Computed values

According to r²SCAN+rVV10 with HSE06 band edges, Au(100) deposited on Sn2S3(001) (remark: this method failed a lab check: a barrier's change between two metals on one substrate) has a ΦBn of 0.42 eV and a ΦBp of 0.80 eV.
At the r²SCAN with HSE06 band edges level, the LaS–ZnO(0001) interface (remark: this method failed its lab check) shows a ΦBn of 0.44 eV and a ΦBp of 2.06 eV.
At the r²SCAN+rVV10 with HSE06 band edges level, Al(110) deposited on LaOS(111) (remark: this method failed a lab check: a barrier's change between two metals on one substrate) shows a ΦBn of 1.17 eV and a ΦBp of 1.34 eV.
According to r²SCAN+rVV10 with HSE06 band edges, TiSe2(0001) deposited on RbCl(100) (remark: this method failed a lab check: a barrier's change between two metals on one substrate) has a ΦBn of 4.62 eV and a ΦBp of 1.67 eV.